CdGaSbSe in R3m, (11-20) surface, 15.1 Å film; DFT (PBEsol); theoretical smallest direct gap 0.816 eV
Cd2BeSeTe2 in Imm2, #44; HISS+SOC; theoretical smallest direct gap 1.867 eV